DFT results

When Ag₂AlBTe₄ in I4̄, No. 82 is calculated with DFT-r2SCAN, the cell volume V (Z = 2) is 439.5 Å³.

When NiCu₃ in Pm3̄m, No. 221 is calculated with DFT-r2SCAN, the cell volume V is 44.40 Å³ and the number of atoms in the cell is 4.

We ran DFT-PBEsol on Pb₂HfTiO₆ in I4/m, No. 87 and found that its cell volume V is 256.7 Å³ and its number of formula units Z is 2.

When cubic Ca₂Si is calculated with DFT-r2SCAN, the cell volume V (12 atoms) is 367.2 Å³.

We ran r²SCAN+rVV10 on Ca2GeBr6 in P-31m and found that its cell volume V (Z = 1) is 280.4 Å³ and its volume per atom is 31.16 Å³.

When PtCuAl in P3m1, No. 156 is calculated with DFT-PBE, the cell volume V (3 atoms) is 42.98 Å³ and the volume per atom is 14.33 Å³.

When BaAgGa₃ in I4mm, No. 107 is calculated with SCAN+rVV10, the cell volume V (Z = 2) is 224.6 Å³.

When Au in R3̄m, No. 166 is calculated with vdW-DF-C09, the cell volume V (hexagonal axes, 9 atoms) is 154.1 Å³.

We ran DFT-r2SCAN on CaZrSiGeO₇ in P1, No. 1 and found that its cell volume V is 143.2 Å³, its number of atoms in the cell is 11 and its volume per atom is 13.01 Å³.

When beta-MgMoO₄ is calculated with DFT-r2SCAN, the cell volume V (48 atoms) is 642.2 Å³.

We ran r²SCAN+rVV10 on BaSnTe₂ in R3̄m, No. 166 and found that its cell volume V (hexagonal axes, Z = 3) is 451.2 Å³ and its volume per atom is 37.60 Å³.

When C₃₂H₁₆O₆ in P2₁/c, No. 14 is calculated with rVV10, the cell volume V is 1080 Å³ and the number of atoms in the cell is 108.